Task: estimate the r2SCAN result for Pr6Ga11NbO28 in C2.
Answer: cell volume 1189 Å³ and number of atoms in the cell 92

Q: What does MS2 give for K2Zn2PAs in P-6m2?
A: The unit-cell volume (6 atoms) is 151.1 Å³ and the volume per atom is 25.18 Å³.

Task: estimate the PBEsol result for L12 MnPt3 in Pm-3m.
Answer: unit cell volume (Z = 1) 58.11 Å³

Task: estimate the vdW-DF3-opt2 result for PdPb in Cmcm.
Answer: unit-cell volume 176.7 Å³, number of atoms in the cell 8 and volume per atom 22.08 Å³